Computed values

| Crystal | Symmetry | Functional | Remark | Net magnetic moment [μB per formula unit] |
|---|---|---|---|---|
| NbP<sub>3</sub>O<sub>9</sub> | Cc | DFT (r2SCAN) | - | 2.00 |
| SrRh2B2 | I4/mmm | DFT (r2SCAN) | - | 0.00 |
| NaLi3N4 | Pmmm | DFT (r2SCAN) | - | 0.00 |
| Mo<sub>4</sub>W<sub>2</sub>Nb<sub>3</sub> | P-3m1 | DFT (r2SCAN) | - | 0.00 |
| ZnCu<sub>16</sub>Y<sub>7</sub>O<sub>32</sub> | P1 | hybrid DFT (HSE06) | the magnetic order is undecided | 7.00 |
| Sn<sub>2</sub>AlLiAs<sub>4</sub> | I-4 | r2SCAN+rVV10 | - | 0.00 |
| strontium bromide iodide | P4/nmm | PBE0 | - | 0.00 |
| AlTiNi<sub>2</sub> | Fm-3m | DFT (r2SCAN) | - | 0.00 |
| Bi<sub>2</sub>AsS<sub>2</sub> | C2/m | r2SCAN+D4 | - | 0.00 |
| stannite HgCu<sub>2</sub>SiTe<sub>4</sub> | I-42m | DFT (r2SCAN) | - | 0.00 |
| Ag2PbRuCl8 | P-1 | r2SCAN+rVV10 | - | 0.00 |
| Mo<sub>2</sub>UPaB<sub>6</sub> | P-6m2 | DFT (PBE) | - | 0.00 |
| Cu4OI2 | P-1 | r2SCAN+rVV10 | - | 0.00 |
| Fe<sub>3</sub>As | Fm-3m | DFT (r2SCAN) | the magnetic order is undecided | 7.46 |
| HfTi<sub>2</sub>CrC<sub>4</sub> | Cm | WC | another spin order may be lower | 1.18 |
| ZnCo<sub>4</sub>Nb<sub>3</sub> | R-3m | DFT (LDA) | another spin order may be lower | 1.61 |